Within rVV10, monoclinic CuC₂N₂S₂ in C2/m (remark: another spin order may be lower) is found to have a magnetic moment of 1.00 μB per formula unit.
Within DFT-r2SCAN, tetragonal CdPt₄KSi₂ in I4̄2m is found to have a net moment of 0.00 μB/formula unit.
Within RPBE, spinel iron orthogermanate is found to have a total magnetization per formula unit of 8.01 μB.
Within DFT-r2SCAN, hexagonal GaPtTa in P6₃/mmc is found to have a magnetic moment of 0.00 μB/formula unit.
K2TaRuO6 in Fm-3m was studied in BLYP (remark: not the ground state), where its total magnetic moment equals 1.35 μB/formula unit.
hexagonal ReMoTe₄ in P6̄m2 was studied in r²SCAN+rVV10 (remark: another spin order may be lower), where its total magnetization per formula unit equals 0.98 μB.
Within DFT-r2SCAN, Y6Ir5 in Immm is found to have a total magnetic moment of 0.00 μB/formula unit.
monoclinic BiHf₂ in C2/m was studied in DFT-r2SCAN, where its magnetic moment equals 0.00 μB/formula unit.